Computed values

PBE+U predicts that triclinic Sr2FeOsO6 in P-1, #2 has a total magnetic moment per formula unit of 0.00 μB.

DFT (r2SCAN) gives D03-ordered Fe3Al a total magnetic moment per formula unit of 7.44 μB.

hybrid DFT (HSE06) gives Cu2ZnSnSeS3 in Cm a total magnetic moment per formula unit of 0.00 μB.

DFT (LDA) predicts that Cs2MnI5Br in I4mm (remark: another spin order may be lower) has a total magnetic moment per formula unit of 3.15 μB.

DFT (PBEsol) predicts that rhombohedral Co2AgCu in R3m, #160 (remark: another spin order may be lower) has a total magnetic moment per formula unit of 3.24 μB.

DFT (r2SCAN) gives BaIrTe2 in P4/nmm a total magnetic moment per formula unit of 0.00 μB.

LAK gives rhombohedral Li2Mn3GaO8 in R-3m, #166 (remark: another spin order may be lower) a total magnetic moment per formula unit of 8.00 μB.

DFT (r2SCAN) gives monoclinic HfMoSb4 in Cm, #8 a total magnetic moment per formula unit of 0.00 μB.

DFT (r2SCAN) predicts that monoclinic AlV3O9 in C2/c, #15 has a total magnetic moment per formula unit of 0.00 μB.

r²SCAN+rVV10 gives orthorhombic KAg3Te3 in Fmmm, #69 a total magnetic moment per formula unit of 0.00 μB.

DFT (r2SCAN) predicts that triclinic Bi2HgSnF5 in P-1, #2 has a total magnetic moment per formula unit of 0.00 μB.

r²SCAN+rVV10 gives tetragonal BaAgSb in P4/nmm, #129 a total magnetic moment per formula unit of 0.00 μB.

PBE+U gives orthorhombic Mg3Eu2Sb4 in Cmce, #64 (remark: another spin order may be lower) a total magnetic moment per formula unit of 13.88 μB.

r²SCAN+rVV10 gives orthorhombic CsThCl5 in Pnma, #62 a total magnetic moment per formula unit of 0.00 μB.

BEEF-vdW gives antiperovskite Mn3PtN in Pm-3m, #221 (remark: not the ground state) a total magnetic moment per formula unit of 10.08 μB.

DFT (PBEsol) gives tetragonal Mn3Co4Si in I4/mmm, #139 a total magnetic moment per formula unit of 12.99 μB.

DFT (r2SCAN) predicts that monoclinic Ag3InBr2F6 in C2/m, #12 has a total magnetic moment per formula unit of 0.00 μB.

DFT (LDA) predicts that orthorhombic TaVAu10 in Imm2, #44 (remark: not the ground state) has a total magnetic moment per formula unit of 1.01 μB.

PBE+U gives orthorhombic Mn6OF11 in Amm2, #38 (remark: other calculations of this phase find no net moment) a total magnetic moment per formula unit of 19.01 μB.

DFT (r2SCAN) gives Na2AgF6 in P42/mnm (remark: the magnetic order is undecided) a total magnetic moment per formula unit of 1.00 μB.

HSE06+D3 predicts that trigonal ZnGa4Se5 in P-3m1, #164 has a total magnetic moment per formula unit of 0.00 μB.

SCAN gives MoCoSi in F-43m (remark: another spin order may be lower) a total magnetic moment per formula unit of 0.91 μB.

DFT (r2SCAN) gives monoclinic Sr2FeRuO6 in C2/m, #12 a total magnetic moment per formula unit of 0.00 μB.

DFT (r2SCAN) gives NaAl2F7 in Imma a total magnetic moment per formula unit of 0.00 μB.